Simulation summary

| compound | symmetry | functional | result |
|---|---|---|---|
| alpha-P4S3 | - | MACE-MPA-0 (a learned potential that was trained on PBE), at its own relaxed structure and not DFT's | unit cell volume 1753 Å³; number of formula units Z 8 |
| InGa2TeSe2 | P3m1, no. 156 | PET-OMAD-S+D3(BJ) (machine-learned potential) | volume of the unit cell (Z = 2) 312.0 Å³ |
| Fe8Ni | I4/mmm | GGA-PBEsol | unit cell volume (Z = 2) 198.2 Å³; volume per atom 11.01 Å³ |
| InB4P4Sb | Imm2, no. 44 | PET-OMAD-S (machine-learned potential) | unit-cell volume (20 atoms) 298.5 Å³; volume per atom 14.93 Å³ |
| Sr2Ni2CP2 | C2/m | GGA-PBEsol | conventional cell volume (Z = 2) 242.1 Å³ |
| paraelectric LiNbO3 | - | PET-OMAD-S (machine-learned potential) | volume of the unit cell (hexagonal axes, 30 atoms) 317.6 Å³; volume per atom 10.59 Å³ |
| Ti4CuGaC2 | P-6m2, no. 187 | r²SCAN | unit cell volume (8 atoms) 106.0 Å³ |
| W5MoN6 | Pmm2, no. 25 | GGA-PBE | volume of the unit cell (12 atoms) 124.6 Å³; volume per atom 10.38 Å³ |
| Th2Zn | I4/mcm, no. 140 | PET-OMat-S (machine-learned potential) | volume of the unit cell 325.9 Å³; number of formula units Z 4 |
| Al3PAs2 | C222, no. 21 | GFN1-xTB (tight binding) | cell volume 516.3 Å³; number of atoms in the cell 24 |
| CsLiZnO2 | P3m1 | MACE-MPA-0 (machine-learned potential) | conventional cell volume (Z = 1) 76.74 Å³ |
| Ir2Ni4In2BC | I4/mmm, no. 139 | MACE-MPA-0 (machine-learned potential) | cell volume 253.4 Å³; number of formula units Z 2 |
| Cs2RbAsCl6 | Fm-3m, no. 225 | r2SCAN+rVV10 | volume of the unit cell 1340 Å³; number of atoms in the cell 40 |
| LaSeS | P21/c, no. 14 | r2SCAN+rVV10 | unit cell volume 291.2 Å³; number of atoms in the cell 12 |
| ZrMoN2 | P63/mmc | r²SCAN | unit cell volume (Z = 2) 87.92 Å³ |
| Pb3WO5BrCl | Cmcm, no. 63 | r2SCAN+SOC | unit cell volume (44 atoms) 840.1 Å³; volume per atom 19.09 Å³ |
| Ba2TiRuO6 | Fm-3m | PBE+rVV10L | unit cell volume 514.8 Å³; number of atoms in the cell 40; volume per atom 12.87 Å³ |
| La3Pt2CuIn3 | P-62m, no. 189 | r2SCAN+D3(BJ)-ATM | conventional cell volume (9 atoms) 211.4 Å³ |
| C15 TaCr2 | - | GGA-PBE | cell volume V 333.1 Å³; number of atoms in the cell 24; volume per atom 13.88 Å³ |
| rock salt MgO | - | SevenNet-0+D3(BJ) (machine-learned potential) | unit-cell volume (Z = 4) 74.21 Å³ |
| face-centered cubic Pt | - | r²SCAN | unit cell volume (4 atoms) 61.62 Å³ |
| Ga2TeSe4 | I4/m, no. 87 | HSE | cell volume V 379.5 Å³; number of atoms in the cell 14; volume per atom 27.11 Å³ |
| WMoB | P3m1, no. 156 | GGA-PBEsol | cell volume V (3 atoms) 38.05 Å³ |
| TiW4 | R-3m | r²SCAN | volume of the conventional unit cell (hexagonal axes, 15 atoms) 237.3 Å³; volume per atom 15.82 Å³ |
| LaFeRhGe2 | I-4m2, no. 119 | r²SCAN | unit-cell volume 185.9 Å³; number of atoms in the cell 10 |
| SmAcBe2O5 | Cc, no. 9 | r²SCAN | volume of the conventional unit cell (36 atoms) 414.4 Å³ |
| In2SnS | P1, no. 1 | r²SCAN | volume of the conventional unit cell (Z = 4) 503.1 Å³; volume per atom 31.44 Å³ |
| Cr3Si-type Nb3Sb | - | DFT-LDA | conventional cell volume 140.8 Å³; number of formula units Z 2 |
| K2NbWO6 | Fm-3m, no. 225 | GGA-PBE | volume of the unit cell 508.8 Å³; number of formula units Z 4 |
| Cs2GeCl2Br2 | I4/mmm | SevenNet-0 (machine-learned potential) | unit cell volume (Z = 2) 512.1 Å³ |
| pyrite CoS2 | - | GGA-PBEsol | unit cell volume 157.2 Å³; number of atoms in the cell 12; volume per atom 13.10 Å³ |
| GdB6 | Pm-3m | PET-OMat-S (machine-learned potential) | conventional cell volume (Z = 1) 69.51 Å³ |